First-principles data

Crystal  Space group  System  Functional  Remark  Surface ionization potential (IP) [eV]
(21-30) Rb2PtC2 surface  No. 164  top layer Rb, then PtC2, from the bulk band edges  DFT-r2SCAN  -  2.65
(100) Rb5GeP3 surface  No. 62  top layer Rb, then Rb, from the bulk band edges  DFT-HSE06  The ionisation energy lies outside the usual range, so it may be wrong  1.80